Calculated properties

With DFT (r2SCAN), we obtain for B4NdRh4 (P42/nmc, #137) (remark: metallic, and in good metals electrons carry most of the heat) a bulk modulus divided by modulus of rigidity of 2.33, a longitudinal wave velocity of 6.33 km/s, a shear sound velocity of 3.31 km/s, a Debye sound velocity v_D of 3.70 km/s, a Debye temperature of 483 K and a theoretical minimum κ_L of 1.4 W/m·K.
Calculations on Co2O24P6SbTi3 (P1, #1) with r²SCAN+U yield a bulk modulus divided by modulus of rigidity of 2.41, a longitudinal wave velocity of 6.96 km/s, a shear sound velocity of 3.60 km/s, a Debye sound velocity v_D of 4.03 km/s, a Debye temperature of 519 K and a theoretical minimum κ_L of 1.5 W/m·K.
Calculations on Zr4SnAsN2 (P-6m2) with DFT (r2SCAN) (remark: metallic, and in good metals electrons carry most of the heat) yield a bulk modulus divided by modulus of rigidity of 1.80, a longitudinal wave velocity of 6.17 km/s, a shear sound velocity of 3.49 km/s, a Debye sound velocity v_D of 3.88 km/s, a Debye temperature of 452 K and a theoretical minimum κ_L of 1.1 W/m·K.
With DFT (r2SCAN), we obtain for Al6VZr (P4/mmm, #123) (remark: metallic, and in good metals electrons carry most of the heat) a bulk modulus divided by modulus of rigidity of 1.16, a longitudinal wave velocity of 8.03 km/s, a shear sound velocity of 5.09 km/s, a Debye sound velocity v_D of 5.59 km/s, a Debye temperature of 662 K and a theoretical minimum κ_L of 1.6 W/m·K.
With DFT (r2SCAN), we obtain for Hf2SiZr (Cmcm, #63) (remark: metallic, and in good metals electrons carry most of the heat) a bulk modulus divided by modulus of rigidity of 1.83, a longitudinal wave velocity of 4.73 km/s, a shear sound velocity of 2.66 km/s, a Debye sound velocity v_D of 2.96 km/s, a Debye temperature of 323 K and a theoretical minimum κ_L of 0.75 W/m·K.
With DFT (r2SCAN), we obtain for Pt2Sc4Zn5 (P2/m, #10) (remark: metallic, and in good metals electrons carry most of the heat) a bulk modulus divided by modulus of rigidity of 3.28, a longitudinal wave velocity of 3.98 km/s, a shear sound velocity of 1.85 km/s, a Debye sound velocity v_D of 2.09 km/s, a Debye temperature of 237 K and a theoretical minimum κ_L of 0.62 W/m·K.
Calculations on lanthanum yttrium oxide (LaYO3) (P21/m, #11) with DFT (r2SCAN) yield a bulk modulus divided by modulus of rigidity of 2.22, a longitudinal wave velocity of 5.29 km/s, a shear sound velocity of 2.81 km/s, a Debye sound velocity v_D of 3.14 km/s, a Debye temperature of 352 K and a theoretical minimum κ_L of 0.86 W/m·K.
With DFT (r2SCAN), we obtain for In2RhZr (Cmcm, #63) (remark: metallic, and in good metals electrons carry most of the heat) a bulk modulus divided by modulus of rigidity of 2.47, a longitudinal wave velocity of 4.39 km/s, a shear sound velocity of 2.25 km/s, a Debye sound velocity v_D of 2.52 km/s, a Debye temperature of 276 K and a theoretical minimum κ_L of 0.67 W/m·K.
Calculations on InAlCrF6 (C2) with r²SCAN+U yield a bulk modulus divided by modulus of rigidity of 2.84, a longitudinal wave velocity of 3.82 km/s, a shear sound velocity of 1.87 km/s, a Debye sound velocity v_D of 2.10 km/s, a Debye temperature of 248 K and a theoretical minimum κ_L of 0.66 W/m·K.
Calculations on BaLa2O7Sc2 (P42/mnm, #136) with DFT (r2SCAN) yield a bulk modulus divided by modulus of rigidity of 1.97, a longitudinal wave velocity of 6.37 km/s, a shear sound velocity of 3.51 km/s, a Debye sound velocity v_D of 3.91 km/s, a Debye temperature of 476 K and a theoretical minimum κ_L of 1.2 W/m·K.
With r²SCAN+U, we obtain for CoK2O12P4 (Cc, #9) a bulk modulus divided by modulus of rigidity of 1.55, a longitudinal wave velocity of 5.08 km/s, a shear sound velocity of 2.99 km/s, a Debye sound velocity v_D of 3.31 km/s, a Debye temperature of 412 K and a theoretical minimum κ_L of 1.1 W/m·K.
With r²SCAN+rVV10, we obtain for CaSn2Te3 (P-3m1, #164) a bulk modulus divided by modulus of rigidity of 1.61, a longitudinal wave velocity of 3.79 km/s, a shear sound velocity of 2.21 km/s, a Debye sound velocity v_D of 2.45 km/s, a Debye temperature of 229 K and a theoretical minimum κ_L of 0.45 W/m·K.
With r²SCAN+U, we obtain for NiF3 (R-3) a bulk modulus divided by modulus of rigidity of 1.26, a longitudinal wave velocity of 5.11 km/s, a shear sound velocity of 3.17 km/s, a Debye sound velocity v_D of 3.50 km/s, a Debye temperature of 473 K and a theoretical minimum κ_L of 1.3 W/m·K.
Calculations on K2Pt(IO3)6 (R-3) with DFT (r2SCAN) yield a bulk modulus divided by modulus of rigidity of 1.32, a longitudinal wave velocity of 3.32 km/s, a shear sound velocity of 2.04 km/s, a Debye sound velocity v_D of 2.25 km/s, a Debye temperature of 269 K and a theoretical minimum κ_L of 0.66 W/m·K.
Calculations on Ag2BaS3SeV (P1, #1) with DFT (r2SCAN) yield a bulk modulus divided by modulus of rigidity of 2.45, a longitudinal wave velocity of 3.41 km/s, a shear sound velocity of 1.75 km/s, a Debye sound velocity v_D of 1.96 km/s, a Debye temperature of 202 K and a theoretical minimum κ_L of 0.46 W/m·K.
With DFT (r2SCAN), we obtain for Hf3ScZn8 (P3m1, #156) (remark: metallic, and in good metals electrons carry most of the heat) a bulk modulus divided by modulus of rigidity of 1.63, a longitudinal wave velocity of 4.68 km/s, a shear sound velocity of 2.72 km/s, a Debye sound velocity v_D of 3.02 km/s, a Debye temperature of 355 K and a theoretical minimum κ_L of 0.88 W/m·K.
Calculations on Si23Sr (Pm-3n, #223) with DFT (r2SCAN) (remark: metallic, and in good metals electrons carry most of the heat) yield a bulk modulus divided by modulus of rigidity of 1.53, a longitudinal wave velocity of 8.23 km/s, a shear sound velocity of 4.86 km/s, a Debye sound velocity v_D of 5.38 km/s, a Debye temperature of 571 K and a theoretical minimum κ_L of 1.3 W/m·K.
Calculations on IrPt3 (R-3m, #166) with DFT (r2SCAN) (remark: metallic, and in good metals electrons carry most of the heat) yield a bulk modulus divided by modulus of rigidity of 3.32, a longitudinal wave velocity of 4.39 km/s, a shear sound velocity of 2.04 km/s, a Debye sound velocity v_D of 2.29 km/s, a Debye temperature of 277 K and a theoretical minimum κ_L of 0.77 W/m·K.
Calculations on rock-salt sodium iodide with r²SCAN+rVV10 yield a bulk modulus divided by modulus of rigidity of 1.72, a longitudinal wave velocity of 2.97 km/s, a shear sound velocity of 1.70 km/s, a Debye sound velocity v_D of 1.89 km/s, a Debye temperature of 176 K and a theoretical minimum κ_L of 0.35 W/m·K. Experimentally, it has a longitudinal speed of sound of 2.72 km/s (298 K), a transverse speed of sound of 1.518 km/s (NaCl structure, polycrystal, derived from elastic constants and density, VRH average) and a Debye temperature of 157 K (from elastic constants).
Calculations on Ag3NbS4 (P-43m, #215) with r²SCAN+rVV10 yield a bulk modulus divided by modulus of rigidity of 2.35, a longitudinal wave velocity of 3.16 km/s, a shear sound velocity of 1.64 km/s, a Debye sound velocity v_D of 1.84 km/s, a Debye temperature of 183 K and a theoretical minimum κ_L of 0.40 W/m·K.
Calculations on CaO8SrU2 (R-3m, #166) with DFT (r2SCAN) yield a bulk modulus divided by modulus of rigidity of 2.46, a longitudinal wave velocity of 5.50 km/s, a shear sound velocity of 2.83 km/s, a Debye sound velocity v_D of 3.16 km/s, a Debye temperature of 399 K and a theoretical minimum κ_L of 1.1 W/m·K.
Calculations on Sr4Ag3In (Pmm2) with DFT (r2SCAN) (remark: metallic, and in good metals electrons carry most of the heat) yield a bulk modulus divided by modulus of rigidity of 2.33, a longitudinal wave velocity of 3.02 km/s, a shear sound velocity of 1.58 km/s, a Debye sound velocity v_D of 1.76 km/s, a Debye temperature of 164 K and a theoretical minimum κ_L of 0.34 W/m·K.
With r²SCAN+U, we obtain for CrFe2O5 (C2/c, #15) a bulk modulus divided by modulus of rigidity of 2.32, a longitudinal wave velocity of 8.03 km/s, a shear sound velocity of 4.20 km/s, a Debye sound velocity v_D of 4.70 km/s, a Debye temperature of 647 K and a theoretical minimum κ_L of 2.0 W/m·K.
With r²SCAN+rVV10, we obtain for strontium hydride iodide (SrHI) (P4/nmm, #129) a bulk modulus divided by modulus of rigidity of 1.45, a longitudinal wave velocity of 3.05 km/s, a shear sound velocity of 1.83 km/s, a Debye sound velocity v_D of 2.02 km/s, a Debye temperature of 204 K and a theoretical minimum κ_L of 0.43 W/m·K.
Calculations on C10H22O2 (P21/c, #14) with r²SCAN+rVV10 yield a bulk modulus divided by modulus of rigidity of 1.89, a longitudinal wave velocity of 4.52 km/s, a shear sound velocity of 2.52 km/s, a Debye sound velocity v_D of 2.81 km/s, a Debye temperature of 435 K and a theoretical minimum κ_L of 1.4 W/m·K.
Calculations on Al2Pd2Ti3 (R-3m, #166) with DFT (r2SCAN) (remark: metallic, and in good metals electrons carry most of the heat) yield a bulk modulus divided by modulus of rigidity of 3.35, a longitudinal wave velocity of 5.45 km/s, a shear sound velocity of 2.52 km/s, a Debye sound velocity v_D of 2.84 km/s, a Debye temperature of 337 K and a theoretical minimum κ_L of 0.93 W/m·K.
With DFT (r2SCAN), we obtain for MnV2W (P4/mmm, #123) (remark: metallic, and in good metals electrons carry most of the heat) a bulk modulus divided by modulus of rigidity of 1.40, a longitudinal wave velocity of 5.36 km/s, a shear sound velocity of 3.24 km/s, a Debye sound velocity v_D of 3.58 km/s, a Debye temperature of 443 K and a theoretical minimum κ_L of 1.1 W/m·K.
Calculations on AlCuTe4Zn2 (I-42m, #121) with r²SCAN+rVV10 yield a bulk modulus divided by modulus of rigidity of 2.12, a longitudinal wave velocity of 4.05 km/s, a shear sound velocity of 2.18 km/s, a Debye sound velocity v_D of 2.43 km/s, a Debye temperature of 240 K and a theoretical minimum κ_L of 0.51 W/m·K.
With DFT (r2SCAN), we obtain for europium(II) carbonate (EuCO3) (Pnma, #62) a bulk modulus divided by modulus of rigidity of 2.08, a longitudinal wave velocity of 4.46 km/s, a shear sound velocity of 2.41 km/s, a Debye sound velocity v_D of 2.69 km/s, a Debye temperature of 342 K and a theoretical minimum κ_L of 0.94 W/m·K.
Calculations on Y2AgZn2 (C2/m) with DFT (r2SCAN) (remark: metallic, and in good metals electrons carry most of the heat) yield a bulk modulus divided by modulus of rigidity of 2.71, a longitudinal wave velocity of 4.09 km/s, a shear sound velocity of 2.04 km/s, a Debye sound velocity v_D of 2.28 km/s, a Debye temperature of 243 K and a theoretical minimum κ_L of 0.58 W/m·K.
With DFT (r2SCAN), we obtain for Ge2LaPd2Sc (P-3m1, #164) (remark: metallic, and in good metals electrons carry most of the heat) a bulk modulus divided by modulus of rigidity of 2.08, a longitudinal wave velocity of 4.84 km/s, a shear sound velocity of 2.62 km/s, a Debye sound velocity v_D of 2.93 km/s, a Debye temperature of 321 K and a theoretical minimum κ_L of 0.76 W/m·K.
Calculations on Y10IrAl3 (P63/mmc) with DFT (r2SCAN) (remark: metallic, and in good metals electrons carry most of the heat) yield a bulk modulus divided by modulus of rigidity of 2.48, a longitudinal wave velocity of 4.14 km/s, a shear sound velocity of 2.12 km/s, a Debye sound velocity v_D of 2.38 km/s, a Debye temperature of 234 K and a theoretical minimum κ_L of 0.51 W/m·K.